DFT results

| formula | space group | functional | result |
|---|---|---|---|
| TaP | I41md | r²SCAN | cell volume 126.0 Å³; number of atoms in the cell 8 |
| tetragonal LaNaO₆Sn₂ | P4/mmm | r²SCAN | cell volume 132.2 Å³; number of atoms in the cell 10; volume per atom 13.22 Å³ |
| monoclinic BiSbTe₃ | P2/m | PET-MAD-S 1.6+D3(BJ) (machine-learned potential) | cell volume 339.7 Å³; number of atoms in the cell 10 |
| orthorhombic C₃GeMo₃Sn | Amm2 | r²SCAN | cell volume 252.1 Å³; number of atoms in the cell 16 |